Computed values

According to DFT-HSE06, rhombohedral FrRa2Zn2F9 (R3m) has a theoretical bandgap of 6.97 eV.

At the r²SCAN shifted to the HSE06 gap level, trigonal Rb2MgNiH6 (P-3m1) shows a no(589 nm) of 1.87 and an index of refraction along c at a wavelength of 589 nm of 2.11.

According to DFT-r2SCAN, BaSrPt2Ga2 (P-3m1) has an unscreened Drude plasma frequency ħω_p of 4.61 eV, a lowest principal unscreened plasma frequency of 2.75 eV, a lowest plasmon energy ħω_pl of 11.17 eV, a −ε1/ε2 at 633 nm of 0.45, a solar absorptivity of the opaque material of 39 % and a visible light transmittance of a 10 nm film of 40 %.

At the r²SCAN+rVV10 with HSE06 band edges level, Fm-3m SrF2 (111) on an I41/a SrMoO4 (101) substrate shows a valence band lineup (film measured from the substrate) of -2.55 eV and a conduction band lineup (film measured from the substrate) of 1.34 eV.